Computed values

According to PET-OMAD-S (machine-learned potential), SnSi3 (Fmm2) has a cell volume of 391.8 Å³ and a number of formula units Z of 4.

At the GGA-PBEsol level, LiOsP2O6 (R3m) shows a unit cell volume (hexagonal axes) of 399.7 Å³ and a number of formula units Z of 3.

According to rev-vdW-DF2, silane (SiH4) (C2/c) (remark: doubtful: two programs disagree under rev-vdW-DF2) has a conventional cell volume (20 atoms) of 250.7 Å³.

According to optB88-vdW, Ga3AlAs2Sb2 (Pmm2) has a unit-cell volume of 213.9 Å³ and a number of formula units Z of 1.

According to GGA-PBEsol, SbInS3 (P2_1/m) has a cell volume of 241.5 Å³, a number of formula units Z of 2 and a volume per atom of 24.15 Å³.

According to PET-MAD-S 1.6+D3(BJ) (machine-learned potential), zinc-blende BeSe (F-43m) has a cell volume V of 135.3 Å³ and a number of formula units Z of 4.

At the r2SCAN meta-GGA level, intermetallic W2Cr3Mn (R-3m) shows a volume of the conventional unit cell (hexagonal axes) of 233.5 Å³ and a number of atoms in the cell of 18.

According to r2SCAN meta-GGA, intermetallic SrMg2Au (Cmcm) has a unit cell volume of 418.7 Å³ and a number of atoms in the cell of 16.

At the r2SCAN+U level, KCoF4 (potassium cobalt fluoride) (C2/m) shows a cell volume of 368.9 Å³ and a number of formula units Z of 4.

According to r2SCAN+rVV10, BiNi2Te2 (bismuth nickel telluride) (P6_3/mmc) has a cell volume (10 atoms) of 217.7 Å³ and a volume per atom of 21.77 Å³.

According to LDA+SOC, intermetallic Nb3Mo5 (P4/mmm) has a volume of the unit cell of 126.2 Å³ and a number of formula units Z of 1.

At the PET-OMAD-S (machine-learned potential) level, intermetallic Zn5Sc3 (Cmmm) shows a unit cell volume (16 atoms) of 270.8 Å³ and a volume per atom of 16.92 Å³.